Computed values

According to DFT-LDA, RuGe2 (C2/m) has a unit cell volume (Z = 4) of 182.8 Å³ and a volume per atom of 15.24 Å³.

According to r2SCAN+U, lanthanum nickel manganite (La2NiMnO6) (Fm-3m) has a unit cell volume (Z = 4) of 459.2 Å³.